Computed values

1. HoOF (space group R-3m), holes: HSE06 Seebeck coefficient S at T = 900 K and doping concentration 1e+18 cm⁻³ 814 uV/K, Seebeck coefficient S at T = 900 K and doping concentration 1e+19 cm⁻³ 616 uV/K, Seebeck coefficient S at T = 900 K and doping concentration 1e+20 cm⁻³ 417 uV/K, Seebeck coefficient S at T = 900 K and doping concentration 1e+21 cm⁻³ 220 uV/K
2. rhombohedral Sc$_{3}$AlO$_{6}$ (space group R-3, rhombohedral): r2SCAN flatness of the minimum-surface-energy crystal shape 1.01, elongation of the equilibrium crystal shape 1, nanoparticle formation energy (size 5 nm) -3.584 eV per atom
3. hexagonal Rb$_{2}$Si$_{4}$O$_{9}$ (space group P6$_{3}$/m, hexagonal), valence-band holes: r²SCAN + SOC Seebeck coefficient S at T = 900 K and doping concentration 1e+18 cm⁻³ 805 uV/K, Seebeck coefficient S at T = 900 K and doping concentration 1e+19 cm⁻³ 606 uV/K, Seebeck coefficient S at T = 900 K and doping concentration 1e+20 cm⁻³ 408 uV/K, Seebeck coefficient S at T = 900 K and doping concentration 1e+21 cm⁻³ 210 uV/K
4. β-Ga$_{2}$O$_{3}$ (space group C2/m, monoclinic), O-site F, crystallographic site 4i, (x, y, z) = (0.16, 0, 0.61): r²SCAN with HSE06 band edges donor ionization energy (+1/0) 0.03 eV
5. SrYCuTe₂S (space group Cmcm, No. 63): r²SCAN + SOC (remark: The undoped crystal's own electrons and holes change the coefficient by 10 μV/K or more up to 10¹⁸ per cm³ at 900 K, and the second set's often at heavier doping and lower temperature too. Those values hang on the gap, and on giving electrons and holes the same relaxation time. r2SCAN usually makes a gap too narrow. HSE06 gives these bands a gap of 1.04 eV) intrinsic a-axis conductivity normalised by the relaxation time τ at 600 K 0.0064 ×10¹⁸ per Ω m s, intrinsic a-axis conductivity normalised by the relaxation time τ at 900 K 0.12 ×10¹⁸ per Ω m s, conductivity-to-relaxation-time ratio (undoped, b direction, 600 K) 0.0035 ×10¹⁸ per Ω m s, conductivity-to-relaxation-time ratio (undoped, b direction, 900 K) 0.064 ×10¹⁸ per Ω m s, intrinsic σ/τ along c at 600 K 0.0017 ×10¹⁸ per Ω m s, intrinsic σ/τ along c at 900 K 0.029 ×10¹⁸ per Ω m s
6. cubic Cu$_{4}$ZnSn (space group F-43m, cubic): SCAN calculated electronic band gap 0.0 eV
7. orthorhombic Th$_{3}$AgC (space group Cmcm, orthorhombic): r2SCAN Th 6d electron count per atom (filled states) 2.8, occupied Th 6d band center relative to the Fermi level -1.81 eV, Th 5f electron count per atom (filled states) 0.4, occupied Th 5f band center relative to the Fermi level -1.53 eV, Ag 4d electron count per atom (filled states) 9.6, occupied Ag 4d band center relative to the Fermi level -5.32 eV
8. rhombohedral Ba$_{3}$Mg$_{3}$AsP$_{2}$H$_{3}$ (space group R3, rhombohedral): SG4 relative permittivity ε$_{r}$ (electronic contribution, averaged over directions) 8.168, isotropically averaged refractive index n(λ → ∞) 2.858, double refraction (n$_{e}$ − n$_{o}$) -0.077
9. monoclinic C$_{2}$H$_{2}$N$_{4}$O$_{12}$ (space group P2$_{1}$/c, monoclinic), -2.4% (010) biaxial strain: r2SCAN directional harmonic mean hole mass ⟨1/m$_{h}$*⟩⁻¹ 3.224 m0
10. tetragonal Cu$_{2}$HgSnS$_{4}$ (space group I-42m, tetragonal), Sn-site Ga, sublattice concentration 1/4: r2SCAN calculated highest occupied to lowest unoccupied eigenvalue gap 0.000 eV
11. τ-Ni$_{20}$AlB$_{14}$, (111) slab, top layer B, then 3 Ni: r2SCAN surface energy per unit area 2.1 J m⁻²
12. orthorhombic Rb$_{3}$AuPb$_{4}$ (space group Pmmn, orthorhombic), (100) slab, top layer Pb, then Rb$_{3}$AuPb$_{2}$: r2SCAN outward shift δz of outer Pb atoms with respect to mid-slab -0.09 Å
13. tetragonal LaRhCuP$_{2}$ (space group I-4m2, tetragonal): r2SCAN main component V$_{zz}$ of the EFG tensor at Cu 1.29 ×10²¹ V/m², (V$_{xx}$ − V$_{yy}$)/V$_{zz}$ at the Cu site 0.00, magnitude of e²qQ/h at the Cu site 6.87 MHz, highest pure quadrupole resonance frequency of copper 3.44 MHz, main component V$_{zz}$ of the EFG tensor at P 7.56 ×10²¹ V/m², (V$_{xx}$ − V$_{yy}$)/V$_{zz}$ at the P site 0.02
14. tetragonal Pd$_{6}$Tl$_{2}$B (space group P4/mmm, tetragonal): r2SCAN net magnetization 0.0 Bohr magnetons per atom
15. Sr2TbCu2GaO7 (space group Ima2): r²SCAN+U magnitude of e²qQ/h at the Cu site 52.2 MHz, highest pure quadrupole resonance frequency of copper 26.1 MHz, main component V$_{zz}$ of the EFG tensor at Ga -9.28 ×10²¹ V/m², (V$_{xx}$ − V$_{yy}$)/V$_{zz}$ at the Ga site 0.19, magnitude of e²qQ/h at the Ga site 38.4 MHz, highest pure quadrupole resonance frequency of gallium 19.3 MHz
16. C30H34Co2N4O8 (space group P-1): r²SCAN+rVV10 bulk modulus K 18 GPa
17. orthorhombic Mg$_{2}$NiO$_{4}$ (space group Imma, orthorhombic): r²SCAN+U Ni 3d electron count per atom (filled states) 7.9, centroid of the occupied Ni 3d PDOS (E$_{VBM}$ = 0) -3.97 eV, O 2p electron count per atom (filled states) 5.2, centroid of the occupied O 2p PDOS (E$_{VBM}$ = 0) -2.53 eV
18. hexagonal CeHoH$_{2}$I$_{4}$ (space group P-6m2, hexagonal): r²SCAN+rVV10 (remark: 4f levels left out) E above hull 11 meV/atom, theoretical density 6.15 g cm⁻³, M$_{tot}$ (excl. Ho 4f) 1 μB per formula unit, ΔE$_{f}$ with SOC -1.375 eV per atom
19. perovskite-type RbNbO$_{3}$ (space group Amm2, orthorhombic): r2SCAN elastic tensor component C$_{11}$ 328 GPa, elastic tensor component C$_{12}$ 86.3 GPa, elastic tensor component C$_{13}$ 86.5 GPa, elastic tensor component C$_{22}$ 175 GPa, elastic tensor component C$_{23}$ -7.2 GPa, elastic tensor component C$_{33}$ 152 GPa
20. amorphous Al$_{0.68}$La$_{0.32}$O$_{1.5}$: r²SCAN+rVV10 (remark: a learned potential made the glass; this method failed its lab check; its conductivities tend to be low) κ$_{AF}$ at room temperature 0.888 W/m·K, 300 K thermal diffusivity 0.400 mm²/s
21. cubic HfFeRhSn (space group F-43m, cubic): r2SCAN largest on-site spin moment (sphere-integrated) 2.10 μ_B
22. tetragonal Mg$_{14}$InGa (space group P4/mmm, tetragonal): r2SCAN (remark: metallic, and in good metals electrons carry most of the heat) bulk modulus divided by modulus of rigidity 1.90, longitudinal wave speed c$_{L}$ 5.38 km s⁻¹, transverse sound velocity 2.99 km s⁻¹, average sound velocity 3.33 km s⁻¹, Debye temperature θ$_{D}$ 354 K, lower limit of lattice thermal conductivity 0.81 W/m·K
23. tetragonal MgIn$_{2}$Se$_{4}$ (space group I-42m, tetragonal): PBEsol (remark: doubtful) relative permittivity ε$_{r}$ (electronic contribution, averaged over directions) 7.315, isotropically averaged refractive index n(λ → ∞) 2.705
24. CsPbPuI6 (space group P312): r²SCAN+U E above hull 14 meV/atom, theoretical density 4.53 g cm⁻³
25. Hf2Mn2In (space group Cmmm): r²SCAN + SOC Mn orbital magnetic moment (spin quantization axis along b) -0.022 μ_B, orbital moment μ$_{L}$ of Mn for spins parallel to the a axis -0.015 μ_B
26. Ni(111) on a ScSb(100) substrate: r²SCAN+rVV10 work of separation W$_{sep}$ 2.60 J m⁻², shortest interfacial contact distance 2.49 Å, work function of Ni minus that of ScSb 0.699 eV
27. monoclinic Ti$_{2}$Pd$_{3}$Au$_{4}$ (space group C2/m, monoclinic): r2SCAN shear modulus 57.2 GPa, modulus of elasticity 155 GPa, Poisson's ratio ν 0.35, theoretical density 13.9 g cm⁻³, bulk modulus B 177 GPa, universal anisotropic index 1.0
28. tetragonal Cu$_{2}$MgSnTe$_{4}$ (space group I-42m, tetragonal), n-type carriers: r²SCAN + SOC (remark: The undoped crystal's own electrons and holes change the coefficient by 10 μV/K or more up to 10¹⁹ per cm³ at 600 K and up to 10²⁰ at 900 K, and the second set's often at heavier doping and lower temperature too. Those values hang on the gap, and on giving electrons and holes the same relaxation time. r2SCAN usually makes a gap too narrow. HSE06 gives these bands a gap of 0.75 eV) (S²σ/τ)_max at room temperature 5.0 ×10¹⁰ W/(m K² s), (S²σ/τ)_max at T = 600 K 14 ×10¹⁰ W/(m K² s), (S²σ/τ)_max at T = 900 K 25 ×10¹⁰ W/(m K² s)
29. orthorhombic La$_{3}$NbO$_{7}$ (space group Cmcm, orthorhombic): r²SCAN shifted to the HSE06 gap photon energy hν at the 1 per micron onset of direct absorption 4.64 eV, calculated absorption onset relative to the band gap 0.29 eV, photon energy hν at the 10 per micron onset of direct absorption 4.80 eV, linear absorption coefficient (direct transitions, 589 nm) 0.00 per μm, theoretical maximum power conversion efficiency of a 0.5 μm thick solar cell from direct absorption 0.0 %
30. tetragonal Ti$_{2}$MnCoPt$_{2}$Al$_{2}$ (space group P-4m2, tetragonal): r2SCAN Pt 5d electron count per atom (filled states) 8.9, occupied Pt 5d band center relative to the Fermi level -5.10 eV, Al 3p electron count per atom (filled states) 2.6, occupied Al 3p band center relative to the Fermi level -4.15 eV
31. amorphous In$_{0.16}$Ge$_{0.46}$Se$_{0.38}$: r²SCAN+rVV10 (remark: a learned potential made the glass) density (d) 5.301 g cm⁻³, modulus of elasticity 45.495 GPa, ⟨CN⟩ 3.427, average bond length d$_{avg}$ 2.572 Å, ΔE$_{f}$ -0.165 eV per atom
32. cubic Ac$_{2}$Ge$_{3}$O$_{9}$ (space group I23, cubic): r2SCAN net magnetization 0.0 Bohr magnetons per atom